DFT-r2SCAN gives NbZrGe in I4/mmm, #139 a nearest neighbours (Nb–Nb) of 2.73 Å, a nearest neighbours (Nb–Ge) of 2.79 Å and a nearest neighbours (Zr–Ge) of 2.80 Å. DFT-r2SCAN predicts that InZn2Ba6 in Immm, #71 has a nearest neighbours (Zn–Zn) of 2.51 Å, a nearest neighbours (Ba–Zn) of 3.48 Å and a nearest neighbours (Ba–In) of 3.69 Å. DFT-r2SCAN gives NbTa2Sb in P42/mmc, #131 a nearest neighbours (Nb–Nb) of 2.63 Å, a nearest neighbours (Ta–Ta) of 2.63 Å and a nearest neighbours (Ta–Sb) of 2.94 Å. DFT-r2SCAN gives RbK2CrH6 in Fm-3m a nearest neighbours (Cr–H) of 1.73 Å, a nearest neighbours (Rb–H) of 2.60 Å and a nearest neighbours (K–H) of 3.10 Å. DFT-r2SCAN predicts that MnRu2Si in P4/mmm, #123 has a nearest neighbours (Ru–Mn) of 2.55 Å and a nearest neighbours (Ru–Si) of 2.55 Å. DFT-r2SCAN predicts that AlCr2 in P-3m1, #164 has a nearest neighbours (Cr–Cr) of 2.53 Å and a nearest neighbours (Al–Al) of 2.61 Å. r2SCAN+rVV10 predicts that InPb2TlCl8 in P2/m, #10 has a nearest neighbours (In–Cl) of 2.52 Å, a nearest neighbours (Pb–Cl) of 2.80 Å and a nearest neighbours (Tl–Cl) of 3.06 Å. r2SCAN+rVV10 predicts that InSb2Se in R3m, #160 has a nearest neighbours (In–Se) of 2.72 Å and a nearest neighbours (Sb–Sb) of 2.89 Å.